DFT results

r2SCAN run on Li2RhNpO6 [P2_1/c, monoclinic] finished: formation energy per atom = -2.12 eV/atom